First-principles data

formula	symmetry	theory	remark	result
Ti3GeO8	Pmmm	rigid-ion Morse (force field)	-	unit-cell volume 122.3 Å³; number of formula units Z 1
trigonal Nb₅W	P3̄m1, #164	r2SCAN	-	volume of the conventional unit cell 105.3 Å³; number of formula units Z 1
monoclinic Ba₃Ag₂Ga₄	C2/m, #12	r2SCAN	-	cell volume (Z = 2) 520.9 Å³
monoclinic BiGaS₃	P2₁/m, #11	r2SCAN	doubtful	volume of the conventional unit cell (Z = 2) 265.6 Å³; volume per atom 26.56 Å³